DFT results

rev-vdW-DF2 run on Au2ClI (space group Amm2) finished: unit cell volume = 185.0 Å³, number of formula units Z = 2
GGA-PBEsol run on BaSr2Mg6N6 (space group P-31m) finished: conventional cell volume = 220.7 Å³, number of formula units Z = 1, volume per atom = 14.71 Å³
GGA-PBE run on Co₄Ga₁₃P₄ (space group F4̄3m) finished: unit cell volume = 1355 Å³, number of formula units Z = 4
PET-MAD-S 1.6 (machine-learned potential) run on CaCuP (space group P6₃/mmc) finished: cell volume V (Z = 2) = 109.7 Å³
GGA-PBE run on Co3Fe (space group Pm-3m) finished: cell volume = 44.44 Å³, number of atoms in the cell = 4
LDA run on ScPb (space group Cmcm) finished: unit cell volume = 188.1 Å³, number of formula units Z = 4
r²SCAN run on LaRh₂Ga₂ (space group P4/nmm) finished: cell volume V (10 atoms) = 188.2 Å³
PET-OMAD-S (machine-learned potential) run on Al₅AsSb₄ (space group P4/mmm) finished: unit cell volume = 209.3 Å³, number of formula units Z = 1
r²SCAN run on PtXeF8 (space group P-1) finished: cell volume (Z = 2) = 314.8 Å³
PET-OMAD-S (machine-learned potential) run on caesium selenide (Cs₂Se) (space group P6₃/mmc) finished: volume of the unit cell = 234.6 Å³, number of formula units Z = 2
r²SCAN run on CaTi2O5 (space group C2) finished: cell volume V = 569.8 Å³, number of formula units Z = 6
GGA-PBEsol run on Ti2TaCrC2 (space group P63/mmc) finished: cell volume (12 atoms) = 146.3 Å³
r²SCAN run on Ti4CrMn5 (space group P4/mmm) finished: volume of the unit cell = 139.4 Å³, number of formula units Z = 1
LDA run on YNi₂Pt₃ (space group Cmmm) finished: unit cell volume (Z = 2) = 186.0 Å³
r²SCAN run on Ta2CuC (space group P63/mmc) finished: cell volume V (Z = 2) = 109.8 Å³
GGA-PBE run on MgZn2O3 (space group P63mc) finished: volume of the unit cell = 147.9 Å³, number of formula units Z = 2, volume per atom = 12.32 Å³
GGA-PBEsol run on TaRh2Al5 (space group I4/mmm) finished: unit cell volume = 233.4 Å³, number of atoms in the cell = 16
r²SCAN run on MgNiSi (space group P4/nmm) finished: volume of the unit cell (Z = 2) = 88.92 Å³, volume per atom = 14.82 Å³
GGA-PBEsol run on MoAu (space group Pm3̄m) finished: cell volume = 32.50 Å³, number of atoms in the cell = 2, volume per atom = 16.25 Å³
r²SCAN run on Pb₂HgCrO₆ (space group P2₁/m) finished: volume of the unit cell = 325.6 Å³, number of atoms in the cell = 20
r2SCAN+rVV10 run on (C₄H₆O₄)(CH₄ON₂) (space group C2/c) finished: unit-cell volume = 739.2 Å³, number of formula units Z = 4, volume per atom = 8.400 Å³
r2SCAN+D3(BJ) run on GaTeCl (space group Pnnm) finished: unit cell volume = 346.4 Å³, number of atoms in the cell = 12
r²SCAN run on sodium indate (NaInO₂) (space group I4̄2d) finished: unit cell volume = 247.1 Å³, number of atoms in the cell = 16
EAM (force field) run on CoCu₂Al₃ (space group P4/mmm) (remark: doubtful: it relaxed to a cell whose proportions differ from the given one's by over 8%) finished: cell volume = 86.51 Å³, number of atoms in the cell = 6
GAM run on Y₂PdTe (space group R3̄m) finished: unit cell volume (hexagonal axes) = 338.1 Å³, number of formula units Z = 3, volume per atom = 28.17 Å³
r²SCAN run on Cd₄Cu (space group I4/mmm) finished: unit cell volume = 192.1 Å³, number of formula units Z = 2, volume per atom = 19.21 Å³
r²SCAN run on Ag₂Au₃Ga (space group C2/c) finished: volume of the unit cell = 416.2 Å³, number of formula units Z = 4, volume per atom = 17.34 Å³
AM05 run on YAu₂Al (space group Fm3̄m) finished: cell volume V (16 atoms) = 305.1 Å³
r2SCAN+rVV10 run on BaTb₂S₄ (space group Pnma) finished: unit-cell volume = 717.6 Å³, number of atoms in the cell = 28, volume per atom = 25.63 Å³
HSEsol run on germanium-III finished: cell volume V (12 atoms) = 241.7 Å³
r²SCAN run on Nd₆Fe₂Ga (space group Immm) finished: unit cell volume = 1007 Å³, number of formula units Z = 4, volume per atom = 27.96 Å³
rigid-ion Morse (force field) run on geikielite (MgTiO3) (space group R-3) finished: volume of the unit cell (hexagonal axes, 30 atoms) = 317.0 Å³